Simulation summary

With the study of a defect in DD-RSH-CAM (with r2SCAN's lattice and size correction), we obtain for Au on Al's site in Ca11Al14O32 (space group C2) a DD-RSH-CAM donor ionization energy of 4.61 eV, a DD-RSH-CAM acceptor transition level of the defect relative to the valence band maximum of 5.15 eV and a deepest defect level from the nearest band edge (DD-RSH-CAM) of 2.87 eV. Calculations on monoclinic SrAsH (space group P2<sub>1</sub>/m) with DFT-r2SCAN yield a volume of 22.4 Å³/atom. With DFT-r2SCAN, we obtain for a (110)-oriented surface of orthorhombic ZnInON (space group Pmc2<sub>1</sub>) (top layer ZnInON, then ZnInON, from the bulk band edges) a surface EA of 5.13 eV. Calculations on KHSiO3 (space group Cmce) with DFT-r2SCAN yield a formation energy relative to the convex hull of 0.0 meV atom⁻¹, an E<sub>coh</sub> of 5.07 eV/atom and a mass per unit volume of 2.48 g/cm^3. Calculations on MgIrF6 (space group R-3) with DFT-r2SCAN yield a C11 of 59.7 GPa, a C12 of -2.7 GPa, a C13 of 30.4 GPa, a C33 of 89.0 GPa, a C44 of 48.0 GPa and a C14 of -22.4 GPa. With DFT-r2SCAN, we obtain for tetragonal KNa<sub>2</sub>O(OH) (space group I4mm) a computed band gap of 2.96 eV. Calculations on Fm-3m niobium nitride (100) deposited on P4/mmm CoPt(001) with r2SCAN+rVV10 yield a work of separation of 3.11 J m-2, a shortest nearest-neighbour distance across the interface of 2.52 Å and a junction contact potential of -1.90 eV. With DFT-r2SCAN, we obtain for tetragonal KBi<sub>4</sub>F<sub>13</sub> (space group I-4) an electron effective mass in the ab plane of 5.2 mₑ and an electron effective mass along the c axis of 0.94 mₑ.